At the r2SCAN+U level, LaAlNpO6 (P-31c) shows a 6d orbital population per Np atom (occupied states) of 1.6, a VBM-referenced center of mass of the occupied Np 6d partial DOS of -3.56 eV, a 5f orbital population per Np atom (occupied states) of 3.5, a VBM-referenced center of mass of the occupied Np 5f partial DOS of -1.52 eV, a 2p orbital population per O atom (occupied states) of 4.7 and a VBM-referenced center of mass of the occupied O 2p partial DOS of -2.34 eV.

According to r²SCAN, Ba2Ca2Ag4TeS3F4 (I4mm, #107) has a hole eff. mass (directional harmonic avg.) of 0.746 m_0 and a ΔE_mix vs. P4mm BaCaAg2Te2F2 and P4mm BaCaAg2S2F2 of 27.31 meV per atom.

According to r2SCAN+rVV10, CH3KN2O (Pbca, #61) has a root-mean-square displacement of K along one axis at 0 K of 0.065 Å, a root-mean-square displacement of C along one axis at 0 K of 0.060 Å, a root-mean-square displacement of O along one axis at 0 K of 0.072 Å, a root-mean-square displacement of N along one axis at 0 K of 0.074 Å and a root-mean-square displacement of H along one axis at 0 K of 0.136 Å.

According to r²SCAN, BaPd2Zn3 (Cmcm) has an average Bader charge of Ba of 1.22 e, an average Bader charge of Pd of -0.71 e and an average Bader charge of Zn of 0.07 e.

According to r²SCAN, the Mg5ZnO6(10-1) surface (C2/m, #12) (outermost layer Mg5ZnO6, subsurface Mg5ZnO6, from the bulk band edges) has a surface EA of 0.70 eV.

According to r2SCAN+rVV10, Cd2PbAs2 (P-3m1) has a calculated band gap with SOC of 0.00 eV.

At the r2SCAN shifted to the HSE06 gap level, Cs3LaF7 (Cm, #8) shows a static index of refraction (electronic only) of 1.66, an electronic dielectric constant of 2.75, a birefringence in the long-wavelength limit of 0.472, a birefringence Δn at 589 nm of 0.609 and a direct optical absorption onset E_onset at 1 μm⁻¹ of 1.78 eV.

At the r²SCAN level, Hf2Mn3Si (C2/m, #12) shows a PDOS(E_F) of hafnium 5d orbitals per eV per atom of Hf of 0.66, a PDOS(E_F) of manganese 3d orbitals per eV per atom of Mn of 0.66 and a PDOS(E_F) of silicon 3p orbitals per eV per atom of Si of 0.15.

According to SCAN+rVV10, TiSiC2 (R3m, #160) has a formation energy from the elements of -0.25 eV atom⁻¹.

According to HSE, NdP3O9·3H2O (P-6, #174) has an electronic dielectric constant of 2.46, a refr. index of 1.57, an optical birefringence of 0.048, a normal-incidence reflectivity from ε_∞ of 0.049 and an electronic polarisability of 18.3 Å³ per formula unit.

At the r²SCAN level, SrNiPdSn2 (I-4m2, #119) shows an ε_1 at 633 nm of 1.5 and an imaginary part of the dielectric function at 633 nm of 10.

According to r²SCAN, TiTaNb2 (P4/mmm, #123) has an EFG V_zz (Ti) of 0.10 ×10²¹ V/m², a η_Q(Ti) of 0.00, a Ti NQCC (absolute value) of 0.571 MHz, a highest NQR transition frequency for Ti of 0.122 MHz, an EFG V_zz (Ta) of 2.23 ×10²¹ V/m² and a η_Q(Ta) of 0.00.

At the r²SCAN level, KNaS (Pnma, #62) shows a Na NQCC (absolute value) of 0.594 MHz, a highest NQR transition frequency for Na of 0.297 MHz, an EFG V_zz (S) of 0.99 ×10²¹ V/m², a η_Q(S) of 0.53, a S NQCC (absolute value) of 1.67 MHz and a highest NQR transition frequency for S of 0.872 MHz.

According to r2SCAN+rVV10 with HSE06 band edges, a triclinic HfZrO4(001) [baddeleyite (001)]/cubic ZnS(100) junction has a VBO (film relative to the substrate) of -2.21 eV and a CBO (film relative to the substrate) of -0.25 eV.

At the PET-OMat-S (machine-learned potential) level, KSbTe2 (R3m) shows a lowest optical phonon frequency at Γ (imaginary shown as negative) of 63.71 cm⁻¹.

At the the study of adsorption in HSE06 (starting from r2SCAN's structures) level, the (010) surface of Ni3In2Sb (Immm) shows a HSE06 ΔE_ads(H) of -0.77 eV, a HSE06 ΔE_ads(S) of -1.09 eV and a HSE06 adsorption energy difference ΔE_H* − ΔE_S* of 0.32 eV.